{"formula": "monoclinic AlCl₆In", "sg": "C2", "xc": "HSE06+D3", "volume of the conventional unit cell (16 atoms) [Å³]": 405.9, "volume per atom [Å³]": 25.37}
{"formula": "cubic As₄MnNa₈", "sg": "Fd-3m", "xc": "GGA-PBE", "volume of the conventional unit cell (Z = 8) [Å³]": 2598}
{"formula": "orthorhombic FeV₂Zn₅", "sg": "C222", "xc": "HSE12s", "remark": "doubtful: the cell isn't fully relaxed", "volume of the conventional unit cell (Z = 2) [Å³]": 248.5}
{"formula": "triclinic AlAsGa₄PSb₃", "sg": "P1", "xc": "r²SCAN", "volume of the conventional unit cell [Å³]": 257.4, "number of atoms in the cell": 10, "volume per atom [Å³]": 25.74}
{"formula": "monoclinic O₈V₃YZn", "sg": "Cc", "xc": "PBE+U", "volume of the conventional unit cell [Å³]": 631.8, "number of formula units Z": 4}
{"formula": "ZnAlPS", "sg": "R3m", "xc": "r²SCAN", "volume of the conventional unit cell (hexagonal axes, Z = 3) [Å³]": 239.8, "volume per atom [Å³]": 19.99}
{"formula": "Al3Ga2NPAs3", "sg": "Cm", "xc": "PET-OMat-S (machine-learned potential)", "volume of the conventional unit cell [Å³]": 402.2, "number of formula units Z": 2, "volume per atom [Å³]": 20.11}
{"formula": "triclinic Br₅ClLuRb₃", "sg": "P1", "xc": "GGA-PBEsol", "volume of the conventional unit cell (10 atoms) [Å³]": 377.4}
{"formula": "phenacite (Be₂O₄Si)", "xc": "optB88-vdW", "volume of the conventional unit cell (hexagonal axes, Z = 18) [Å³]": 1130}
{"formula": "M'-type LuO₄Ta", "xc": "GGA-PBE", "volume of the conventional unit cell [Å³]": 153.3, "number of formula units Z": 2}
{"formula": "tetragonal Al₄AsSb₃", "sg": "I-42m", "xc": "GGA-PBEsol", "volume of the conventional unit cell (16 atoms) [Å³]": 441.6}
{"formula": "orthorhombic As₂BGaIn₂Sb₂", "sg": "Pmm2", "xc": "DFT-LDA", "volume of the conventional unit cell [Å³]": 199.1, "number of formula units Z": 1}